L12 TiCo3 (Pm-3m)
functional: r²SCAN+SOC
remark: doubtful
net moment per formula unit: 2.76 μB

CoRuAl (I4mm)
functional: LDA
remark: another spin order may be lower
magnetic moment per formula unit: 1.90 μB

Ti3Cr2C2N3 (#160)
functional: r²SCAN-L
remark: another spin order may be lower
net magnetic moment: 4.52 μB/formula unit

AgFeF4 (#65)
functional: PBE+rVV10L+U
M_tot per f.u.: 0.00 Bohr magnetons

Zr3Tl (#221)
functional: r2SCAN
total spin moment: 0.00 μB per formula unit

W2FeNiB2 (#31)
functional: r2SCAN
total magnetic moment: 0.00 μB/formula unit

scacchite (MnCl2) (R-3m)
functional: PBE+U
M_tot: 5.00 μB per formula unit

TiFe5 (F-43m)
functional: HSEsol
remark: doubtful
total magnetic moment per formula unit: 12.19 μB

MnZn2As2 (Pmmn)
functional: r²SCAN+rVV10
total spin moment: 0.00 μB per formula unit

NaNiO2 (P21/c)
functional: PBEsol
remark: other calculations of this phase find no net moment
magnetic moment: 1.0 μB per formula unit

TiVGe (#189)
functional: HSE06
magnetic moment: 1.58 μB/formula unit

LiB2H7 (#5)
functional: r2SCAN
net moment per formula unit: 0.00 μB

PdSe (#160)
functional: r2SCAN
magnetic moment: 0.00 μB per formula unit

Heusler FeCo2In (#225)
functional: PBEsol
M_tot per f.u.: 5.08 Bohr magnetons

CsCuTe (#194)
functional: HSE06
magnetic moment: 0.00 μB/formula unit

Pt15HgSi24 (#156)
functional: r2SCAN
M_tot per f.u.: 0.00 Bohr magnetons

SnGe4Te5 (#8)
functional: r²SCAN+rVV10
M_tot per f.u.: 0.00 Bohr magnetons

ZrNbNi3Si (#160)
functional: r2SCAN
magnetic moment: 2.26 μB/formula unit

Co2OS (#160)
functional: PBE
total spin moment: 0.01 μB/formula unit

YNiF5 (C2/c)
functional: r2SCAN
total spin moment: 0.00 μB per formula unit

Mn4PtNi (#65)
functional: MVS
remark: another spin order may be lower
total spin moment per formula unit: 13.37 μB

LiSbO3 (#148)
functional: optB86b-vdW
net moment: 0.00 μB/formula unit

Mn2Co4AlSi (#12)
functional: r2SCAN
remark: another spin order may be lower
magnetic moment per formula unit: 9.01 μB

YAsSe (#129)
functional: r²SCAN+rVV10
total spin moment per formula unit: 0.00 μB

Fe2CoNi (#166)
functional: LAK
remark: another spin order may be lower
total magnetic moment per formula unit: 8.10 μB

Mn3MoO6 (#146)
functional: r2SCAN
magnetic moment: 0.00 μB per formula unit

Fe8Co4PbGe3 (#215)
functional: r2SCAN
remark: another spin order may be lower
total spin moment: 24.74 μB/formula unit

Mn2O3 (#61)
functional: r²SCAN+U
M_tot per f.u.: 8.0 Bohr magnetons

NiRhAs (#129)
functional: r2SCAN
magnetic moment: 0.00 μB per formula unit

CaZn2F6 (#162)
functional: r²SCAN+rVV10
total magnetic moment: 0.00 μB/formula unit

V4CNS2 (#164)
functional: r2SCAN
total spin moment per formula unit: 0.00 μB

La2Ru (I4/mmm)
functional: r²SCAN+rVV10
net moment: 0.00 μB/formula unit